{"compound": "RbCeMnSe3", "space_group": "Cmcm", "method": "r2SCAN+rVV10", "conventional cell volume [Å³]": 731.5, "number of formula units Z": 4}
{"compound": "Bi15Zr16AsO56", "space_group": "R-3m", "method": "r2SCAN", "conventional cell volume (hexagonal axes) [Å³]": 3780, "number of formula units Z": 3}
{"compound": "Cr5O12", "space_group": "Pbcn", "method": "r2SCAN+U", "unit cell volume [Å³]": 808.5, "number of formula units Z": 4}
{"compound": "FeNiB2", "space_group": "Pmn21", "method": "SevenNet-0 (machine-learned potential)", "remark": "doubtful: it relaxed to a cell whose proportions differ from the given one's by over 8%", "unit cell volume (Z = 2) [Å³]": 64.22}
{"compound": "Mg2Cd2SiGeO8", "space_group": "Imm2", "method": "PBEsol", "conventional cell volume (28 atoms) [Å³]": 309.2}
{"compound": "Cd4SbAsCl2", "space_group": "I-4", "method": "PET-OMat-S (machine-learned potential)", "unit cell volume [Å³]": 525.7, "number of formula units Z": 2}
{"compound": "Ga2AlPTe3", "space_group": "Cm", "method": "r2SCAN", "unit cell volume [Å³]": 391.2, "number of atoms in the cell": 14}
{"compound": "NiAs-type MoN", "space_group": "P63/mmc", "method": "PBEsol", "conventional cell volume [Å³]": 39.50, "number of formula units Z": 2}
{"compound": "CdZnGe2Bi4", "space_group": "I-4", "method": "PBEsol", "unit cell volume (16 atoms) [Å³]": 522.6}
{"compound": "PdNb2Se3S3", "space_group": "Cm", "method": "r2SCAN+D3(BJ)", "volume of the unit cell (Z = 2) [Å³]": 371.9}
{"compound": "NbTi", "space_group": "Cmmm", "method": "PBEsol", "cell volume V (4 atoms) [Å³]": 67.58}
{"compound": "ZrPt2Cu", "space_group": "I4/mmm", "method": "r2SCAN", "volume of the conventional unit cell (8 atoms) [Å³]": 125.5}
{"compound": "Hf2TiO6", "space_group": "Immm", "method": "PBE", "cell volume (18 atoms) [Å³]": 185.4}
{"compound": "Ga6P2As3Sb", "space_group": "Cm", "method": "GFN1-xTB (tight binding)", "volume of the unit cell [Å³]": 581.4, "number of atoms in the cell": 24}
{"compound": "Mg3Pt2Cu", "space_group": "Cmmm", "method": "HSE06", "unit cell volume (Z = 2) [Å³]": 187.3}
{"compound": "Cu3NiAl6", "space_group": "Amm2", "method": "HISS", "volume of the unit cell [Å³]": 272.6, "number of formula units Z": 2}
{"compound": "Co5Al6", "space_group": "Immm", "method": "MEAM (force field)", "unit cell volume (Z = 2) [Å³]": 275.4, "volume per atom [Å³]": 12.52}
{"compound": "RbLaF4", "space_group": "P4/mmm", "method": "TM", "cell volume V (6 atoms) [Å³]": 108.3}
{"compound": "In31SbSe32S16", "space_group": "Cm", "method": "HSEsol", "unit cell volume [Å³]": 5251, "number of formula units Z": 2}
{"compound": "KTlBiH", "space_group": "P3m1", "method": "r2SCAN", "unit cell volume (Z = 1) [Å³]": 120.2}
{"compound": "Cs2H2FCl3", "space_group": "Fmm2", "method": "r2SCAN", "volume of the unit cell (Z = 4) [Å³]": 900.7}
{"compound": "Ti6IrSb", "space_group": "Pm-3", "method": "r2SCAN+SOC", "volume of the conventional unit cell (8 atoms) [Å³]": 132.3}
{"compound": "MnCr2SnO6", "space_group": "R3", "method": "r2SCAN", "unit cell volume (hexagonal axes) [Å³]": 319.8, "number of formula units Z": 3}
{"compound": "AgPbInS3", "space_group": "Cm", "method": "PBEsol", "volume of the unit cell (12 atoms) [Å³]": 315.3, "volume per atom [Å³]": 26.28}